compound, symmetry, method, remark, result
Mo2 Nb1 Pt1, "P4_2/mmc, #131", PET-MAD-S 1.6 (machine-learned potential), -, softest optical mode frequency at q = 0 (negative if unstable) 55.50 cm⁻¹
AgAuCl4, C2/c, r2SCAN+rVV10, -, formation energy from the elements -0.57 eV/atom
O3 Si1 Sr1, "Pna2_1, #33", DFT (r2SCAN), -, total magnetic moment per atom 0.00 μB per atom
Sn1 Sr1, "Cmcm, #63", DFT (LDA), doubtful, average v_F 3.754 10⁵ m/s
HgSc2Se4, Fd-3m, "a learned potential, quasi-harmonic to first order, on a structure that the potential relaxed and DFT didn't", -, "α_L (directional avg., 300 K, ML potential) 6.9 ppm/°C; mean linear thermal expansion coefficient from 300 to 1000 K predicted by a machine-learning potential 7.3 ppm/°C; Grüneisen parameter γ at 300 K (MLIP) 0.92; constant-volume temperature derivative of pressure at 300 K from a machine-learned force field 1.44 MPa/K; linear thermal expansion coefficient along the a axis at 300 K from a machine-learning potential 6.9 ppm/°C; α_b (300 K, MLIP) 6.9 ppm/°C"
MnSe, P-3m1, DFT (r2SCAN), -, maximum local magnetic moment 4.21 Bohr magnetons; saturation magnetization 0.00 T; E(lowest non-FM order) − E(FM) -145 meV per magnetic atom
TaFe3, Fm-3m, DFT (r2SCAN), -, maximum local magnetic moment 2.85 Bohr magnetons; saturation magnetization 1.30 T; absolute spin polarisation at the Fermi level 28 %; E(lowest non-FM order) − E(FM) 119 meV per magnetic atom
L11 PtCu, R-3m, PET-MAD-S 1.6 (machine-learned potential), -, softest optical mode frequency at q = 0 (negative if unstable) 116.0 cm⁻¹